r2SCAN+rVV10 gives LiAgI$_2$ in No. 26 a unit cell volume (8 atoms) of 265.7 Å³ and a volume per atom of 33.21 Å³.

MACE-MPA-0 (machine-learned potential) gives MnFe2CoNi2 in P4/mmm a unit cell volume of 69.60 Å³ and a number of atoms in the cell of 6.

PET-OMat-S (machine-learned potential) gives CO$_2$ in No. 180 a unit cell volume of 74.49 Å³ and a number of formula units Z of 3.

GGA-PBEsol predicts that GeSi2 in P-3m1 has a unit cell volume of 125.1 Å³, a number of atoms in the cell of 6 and a volume per atom of 20.85 Å³.

SevenNet-l3i5 (machine-learned potential) predicts that PdNi$_3$Ge$_2$Si$_2$ in No. 6 has a unit cell volume of 109.3 Å³ and a number of atoms in the cell of 8.

GGA-PBEsol gives ZrZnAg in No. 129 a unit cell volume (Z = 2) of 105.4 Å³.

r2SCAN meta-GGA predicts that LaTiS3 in Pnma has a unit cell volume (Z = 4) of 407.2 Å³ and a volume per atom of 20.36 Å³.

GFN1-xTB (tight binding) predicts that Sn$_9$Si in No. 160 has a unit cell volume (hexagonal axes) of 988.1 Å³, a number of atoms in the cell of 30 and a volume per atom of 32.94 Å³.

GGA-PBEsol predicts that Zn$_5$NiSe$_8$ in No. 216 has a unit cell volume (56 atoms) of 1138 Å³.

r2SCAN meta-GGA gives Sr$_6$Sn$_2$O in No. 14 a unit cell volume (Z = 2) of 590.9 Å³.

r2SCAN+U gives Mn$_6$OF$_{11}$ in No. 38 a unit cell volume (36 atoms) of 461.2 Å³.

PBE+D3(BJ) gives In$_3$AlTeSe$_3$ in No. 156 a unit cell volume of 238.6 Å³ and a number of atoms in the cell of 8.

HSE06 hybrid DFT gives Heusler Pd$_2$ZrIn a unit cell volume of 284.3 Å³, a number of atoms in the cell of 16 and a volume per atom of 17.77 Å³.

r2SCAN meta-GGA gives La$_3$LuPt$_4$Sn$_2$ in No. 38 a unit cell volume (Z = 2) of 477.5 Å³ and a volume per atom of 23.87 Å³.

r2SCAN meta-GGA predicts that LiYSn in No. 186 has a unit cell volume (Z = 2) of 139.6 Å³.

GGA-PBEsol predicts that Nb$_2$Al in No. 139 has a unit cell volume of 102.2 Å³ and a number of atoms in the cell of 6.

SG4 predicts that Sr$_2$Ni$_3$Pd$_3$Sn in No. 1 has a unit cell volume of 162.5 Å³, a number of formula units Z of 1 and a volume per atom of 18.05 Å³.

r2SCAN+rVV10 gives NaTl$_3$Se$_2$ in No. 12 a unit cell volume (24 atoms) of 749.3 Å³ and a volume per atom of 31.22 Å³.

r2SCAN+SOC gives Ti5VC3N3 in P3m1 a unit cell volume of 115.4 Å³ and a number of atoms in the cell of 12.

r2SCAN+rVV10 predicts that Mn$_2$Rh in No. 139 has a unit cell volume (Z = 2) of 83.40 Å³.

PET-MAD-S 1.6 (machine-learned potential) predicts that PbSi$_3$CGe$_3$ in No. 25 has a unit cell volume (Z = 1) of 163.0 Å³.

r2SCAN meta-GGA predicts that Ag$_2$HgSiTe$_4$ in No. 121 has a unit cell volume (Z = 2) of 505.7 Å³.

r2SCAN meta-GGA predicts that HfZrSi$_2$C$_4$ in No. 156 has a unit cell volume of 105.7 Å³, a number of atoms in the cell of 8 and a volume per atom of 13.21 Å³.

r2SCAN meta-GGA gives Hg$_4$S$_3$Te in No. 31 a unit cell volume (16 atoms) of 451.1 Å³ and a volume per atom of 28.19 Å³.